Calculations on Nb4CrOsB4 (space group P4/m) with PBEsol+DMFT yield a largest long-lived d-shell local moment in the paramagnetic state of 0.089 μB, a highest instantaneous on-site magnetic moment of the d electrons of 1.805 μB and a quasiparticle mass enhancement of 1.076. Calculations on Pd3Au (space group I4/mmm) (-2.25% biaxial strain in the (100) plane) with PBEsol+DMFT yield a largest long-lived d-shell local moment in the paramagnetic state of 0.106 μB, a highest instantaneous on-site magnetic moment of the d electrons of 0.691 μB and a quasiparticle mass enhancement of 1.191. Calculations on Sc2MnCdC (space group P4/mmm) (on the lattice of Sc2MnAuC) with PBEsol+DMFT yield a largest long-lived d-shell local moment in the paramagnetic state of 1.063 μB, a highest instantaneous on-site magnetic moment of the d electrons of 2.163 μB and a quasiparticle mass enhancement of 1.722. With PBEsol+DMFT, we obtain for a (110)-oriented film of Fe4CoAl (about 8 Å thick, with Ga for the outermost Al) a largest long-lived d-shell local moment in the paramagnetic state of 2.425 μB and a highest instantaneous on-site magnetic moment of the d electrons of 2.698 μB.